Calculated properties

A (021) slab of PdCa3Ge3 (Cmcm, orthorhombic) was studied in DFT-r2SCAN (remark: on (021), next to Pd), where its barrier to splitting adsorbed H2 in r2SCAN equals 0.07 eV and its transition-state energy for splitting H2 in r2SCAN equals -0.08 eV.